GeS4Se4Si3 in P1
functional: DFT-LDA
unit cell volume: 274.6 Å³
number of formula units Z: 1

Cr2PtRh in Pmm2
functional: DFT (r2SCAN)
unit cell volume (4 atoms): 55.88 Å³